First-principles data

Q: What does PET-OMAD-S (machine-learned potential) give for Hf3TaTi2N6 (space group C2/m)?
A: The volume of the conventional unit cell (Z = 2) is 254.0 Å³ and the volume per atom is 10.58 Å³.

Task: estimate the PET-OMat (a learned potential that was trained on PBE), at its own relaxed structure and not DFT's result for LaCu2 (space group P6/mmm).
Answer: volume of the conventional unit cell (Z = 1) 62.13 Å³